VRu7 in Fm-3m (on the lattice of VNi7) was studied in r2SCAN, where its shear modulus (Hill average) equals 332.0 GPa, its Young's modulus (Hill average) equals 876.8 GPa, its elastic constant C11 equals 1068 GPa, its elastic constant C12 equals 687.5 GPa, its elastic constant C44 equals 482.0 GPa and its Poisson's ratio (Hill average) equals 0.321.

Within r2SCAN, Am$_{3}$AcN$_{4}$ in Cmmm is found to have a calculated band gap with spin-orbit coupling of 0.00 eV.

AlZn$_{2}$AsO$_{6}$ in C2/c (300 K) was studied in r2SCAN, where its lattice thermal conductivity (a) equals 9.2 W/(m K), its lattice thermal conductivity (b) equals 11 W/(m K) and its lattice thermal conductivity (c) equals 13 W/(m K).

Within r2SCAN, NdRh3Si2 in Imma is found to have an electrons per atom (filled shells, Nd 5d) of 2.1, a band centre from the Fermi level (filled shells, Nd 5d) of -2.91 eV, an electrons per atom (filled shells, Rh 4d) of 8.4, a band centre from the Fermi level (filled shells, Rh 4d) of -3.07 eV, an electrons per atom (filled shells, Si 3p) of 2.7 and a band centre from the Fermi level (filled shells, Si 3p) of -4.19 eV.

Within r2SCAN, Sc5Pb3 in P63/mcm is found to have a states at the Fermi level per eV per atom of its element (Sc 3d) of 0.81, a states at the Fermi level per eV per atom of its element (Pb 6s) of 0.004 and a states at the Fermi level per eV per atom of its element (Pb 6p) of 0.056.

Within r2SCAN, Cr3S4-type Ti$_{2}$FeS$_{4}$ in C2/m is found to have a states at the Fermi level per eV per atom of its element (Fe 3d) of 0.46, a states at the Fermi level per eV per atom of its element (Ti 3d) of 0.94 and a states at the Fermi level per eV per atom of its element (S 3p) of 0.073.

Within r2SCAN, Sc$_{4}$Sr$_{2}$BaO$_{9}$ in R$\bar{3}$m is found to have a density of 4.673 g/cm³, a mean distance to the nearest neighbour of 2.170 Å, a lattice constant a of 5.736 Å, a lattice constant c of 23.80 Å and a mean distance from the Sr site to its 3 nearest neighbours of 2.551 Å.

Within HSE06, Y$_{2}$CaO$_{4}$ in Pnma is found to have a net magnetic moment of 0.00 μB/atom.

Cs2SnP2Se6 in P21/c (on the r2SCAN+rVV10 structure) was studied in G0W0 from HSE06, where its calculated least direct gap equals 3.49 eV. In experiments on it, the band gap is 2.06 eV (monoclinic).

silica sodalite (SiO2) in Im-3m was studied in DD-r2SCANH, where its excess of the least direct gap over the band gap by DD-r2SCANH equals 0.00 eV.

Within r2SCAN, MgSe in R3m is found to have a volume of 26.3 Å³/atom.

Within HSE06, Cu$_{2}$VO$_{7}$As in Cm is found to have a calculated least direct gap of 3.63 eV.

Within r2SCAN, a neutral vacant aluminum site (Va$_\text{Al}$) in C14 Al$_{2}$Hf (2a site (0, 0, 0), Al-rich conditions) is found to have a unrelaxed formation energy of 2.29 eV.

Pt$_{4}$AgNi$_{2}$ in Imm2 was studied in r2SCAN, where its density equals 16.45 g/cm³, its mean distance to the nearest neighbour equals 2.667 Å, its lattice constant a equals 2.739 Å, its lattice constant b equals 3.794 Å, its lattice constant c equals 19.54 Å and its mean distance from the Pt site to its 12 nearest neighbours equals 2.735 Å.

Within HSE06, CrAg$_{3}$Br$_{2}$Cl$_{6}$ in C2/m is found to have a calculated band gap of 0.49 eV.

Within HSE06, Ac$_{2}$La$_{6}$O$_{10}$NF in Pm is found to have a calculated band gap of 3.83 eV.

Within r2SCAN, SrAu3Zn2 in Cmcm is found to have a states at Fermi level with spin-orbit coupling of 0.32 per eV per atom.

Within r2SCAN, Ba6Ru2ON6 in R-3 is found to have a highest phonon frequency of 764 cm-1, a mean phonon frequency of 213 cm-1, a Debye temperature of the mean phonon frequency of 408 K, a widest phonon gap of 268 cm-1, a zero point energy of 39.6 meV/atom and an isochoric specific heat at 298 K of 0.295 J/(g K).

Within r2SCAN+rVV10, Zn$_{2}$AsI in Pna2$_{1}$ is found to have a net magnetic moment of 0.00 μB/atom.

C$_{20}$H$_{28}$Na$_{2}$O$_{26}$Zn in C2/m was studied in r2SCAN+rVV10, where its electrons per atom (filled shells, O 2p) equals 4.8 and its band centre from the valence band top (filled shells, O 2p) equals -3.21 eV.

BiHgBaRb in F$\bar{4}$3m was studied in TPSS, where its volume equals 39.2 Å³/atom.

Within r2SCAN, Al$_{2}$Ag$_{2}$Sr in I4/mmm is found to have a reflectance (450 nm) of 60 %, a reflectance (550 nm) of 72 %, a reflectance (633 nm) of 73 % and a reflectance (650 nm) of 73 %.

Within r2SCAN, C54 TiGe$_{2}$ in Fddd is found to have a vibrational free energy (50 K) of 34 meV/atom, a vibrational free energy (100 K) of 32 meV/atom, a vibrational free energy (200 K) of 16 meV/atom, a vibrational free energy (298 K) of -11 meV/atom, a vibrational free energy (600 K) of -134 meV/atom and a vibrational free energy (1000 K) of -358 meV/atom.

Al$_{3}$SnB$_{4}$O$_{12}$ in R32 was studied in r2SCAN, where its electrons per atom (filled shells, B 2p) equals 1.0, its band centre from the valence band top (filled shells, B 2p) equals -6.90 eV, its electrons per atom (filled shells, O 2p) equals 5.0 and its band centre from the valence band top (filled shells, O 2p) equals -5.15 eV.

Within r2SCAN+rVV10, U$_{2}$Rb$_{2}$S$_{5}$ in Cmce is found to have an electrons per atom (filled shells, Rb 4p) of 6.0, a band centre from the valence band top (filled shells, Rb 4p) of -11.09 eV, an electrons per atom (filled shells, U 6d) of 2.3, an electrons per atom (filled shells, U 5f) of 2.8, a band centre from the valence band top (filled shells, U 5f) of -0.78 eV and an electrons per atom (filled shells, S 3p) of 4.6.

Within r2SCAN, olivine-type SmNaGeO$_{4}$ is found to have a shear modulus of 42 GPa and a Young's modulus of 109 GPa.

Tc$_{2}$O$_{5}$F$_{4}$ in P2$_{1}$/c was studied in r2SCAN+rVV10, where its nearest neighbours (Tc–O) equals 1.65 Å and its nearest neighbours (Tc–F) equals 1.84 Å.

Within r2SCAN, SrTi4(PO4)6 in R-3 is found to have a shear modulus of 55.2 GPa, a Young's modulus of 130 GPa, a Poisson ratio of 0.18, a density of 3.11 g/cm³, a hydrostatic bulk modulus of 62.7 GPa and a universal anisotropy index of 0.70.

Within r2SCAN+rVV10, Cs2MoO2S2 in C2/c is found to have a mean Bader charge (Cs) of 0.85 e, a mean Bader charge (Mo) of 2.20 e, a mean Bader charge (O) of -1.02 e and a mean Bader charge (S) of -0.93 e.

Ga$_{6}$Rh$_{4}$Y in P$\bar{6}$m2 was studied in r2SCAN, where its bulk modulus equals 148 GPa.

Within the study of a defect (r2SCAN+rVV10, against HSE06's band edges), Zn on Ga's site in Ga2Te3 in Cc is found to have a defect's formation energy in mid-gap, under the growth that favours it of 0.11 eV and a defect's formation energy in mid-gap on its cheapest site, under the growth that favours it of 0.11 eV.

Within HSE06, SnTl$_{2}$TeO$_{6}$ in P$\bar{3}$1c is found to have a calculated layer band gap of 4.02 eV.